First-principles data

compound & space group & theory & computed least direct gap [eV] & computed band gap with spin-orbit coupling [eV] \\
\hline
TlInICl & R3m, No. 160 & r2SCAN+rVV10 & 1.79 & 1.48 \\
C₁₃H₁₁F₆N₄P & P2₁/m, No. 11 & HSE06 & 4.38 & 4.35 \\